DFT results

| Compound | Symmetry | System | Functional | Result |
|---|---|---|---|---|
| cubic ZrW2O8 | P2_13 | Rh_Zr defect | the study of a defect in HSE06 (with r²SCAN's lattice and size correction) | depth of the defect donor level from the conduction band edge (HSE06 hybrid functional) 4.28 eV; defect acceptor ionization energy E_A − E_V calculated with HSE06 1.75 eV; ionisation energy of the defect's deepest level with respect to the nearer band edge (HSE06) 1.75 eV |
| In6WO12 | R-3 | Fe_i defect | the study of a defect in HSE06 (with r²SCAN's lattice and size correction) | depth of the defect donor level from the conduction band edge (HSE06 hybrid functional) 0.03 eV; ionisation energy of the defect's deepest level with respect to the nearer band edge (HSE06) 1.31 eV |
| ZrMo2O8 | C2/m | Mo_Zr defect | the study of a defect in HSE06 (with r²SCAN+rVV10's lattice and size correction) | depth of the defect donor level from the conduction band edge (HSE06 hybrid functional) 1.51 eV; defect acceptor ionization energy E_A − E_V calculated with HSE06 3.35 eV; ionisation energy of the defect's deepest level with respect to the nearer band edge (HSE06) 1.99 eV |
| MgHgO2 | R-3m | Mn on Mg's site | the study of a defect in HSE06 (with r²SCAN's lattice and size correction) | depth of the defect donor level from the conduction band edge (HSE06 hybrid functional) 1.03 eV; ionisation energy of the defect's deepest level with respect to the nearer band edge (HSE06) 1.04 eV |
| ceria (CeO2) | - | O_i defect | the study of a defect in HSE06 (with r²SCAN's lattice and size correction) | depth of the defect donor level from the conduction band edge (HSE06 hybrid functional) 2.21 eV; defect acceptor ionization energy E_A − E_V calculated with HSE06 2.54 eV; ionisation energy of the defect's deepest level with respect to the nearer band edge (HSE06) 1.30 eV |